NbCs2I4F2 (No. 139) by r2SCAN+rVV10 => mean Bader basin volume (Cs) 39.9 Å³, mean Bader basin volume (Nb) 13.5 Å³, mean Bader basin volume (I) 51.7 Å³, mean Bader basin volume (F) 19.8 Å³
TlNa6Sb4 (No. 15) by r2SCAN+rVV10 => mean Bader basin volume (Na) 11.2 Å³, mean Bader basin volume (Tl) 31.1 Å³, mean Bader basin volume (Sb) 54.1 Å³
ZnIrBa2 (No. 160) by r2SCAN+rVV10 => mean Bader basin volume (Ba) 46.1 Å³, mean Bader basin volume (Ir) 32.9 Å³, mean Bader basin volume (Zn) 19.0 Å³
SrBiCuTe3 (P21/m) by r2SCAN+rVV10 => mean Bader basin volume (Sr) 20.6 Å³, mean Bader basin volume (Bi) 25.4 Å³, mean Bader basin volume (Cu) 15.6 Å³, mean Bader basin volume (Te) 42.1 Å³
CaRaCl4 (No. 13) by r2SCAN+rVV10 => mean Bader basin volume (Ra) 30.2 Å³, mean Bader basin volume (Ca) 13.7 Å³, mean Bader basin volume (Cl) 34.9 Å³
Sc3ZnN (Imma) by r2SCAN => mean Bader basin volume (Sc) 12.0 Å³, mean Bader basin volume (Zn) 33.3 Å³, mean Bader basin volume (N) 14.5 Å³
Ni5Pt7 (Cmmm) by r2SCAN => mean Bader basin volume (Ni) 10.2 Å³, mean Bader basin volume (Pt) 16.0 Å³
Ta4SiC2As (No. 187) by r2SCAN => mean Bader basin volume (Ta) 12.6 Å³, mean Bader basin volume (Si) 18.3 Å³, mean Bader basin volume (C) 11.6 Å³, mean Bader basin volume (As) 19.7 Å³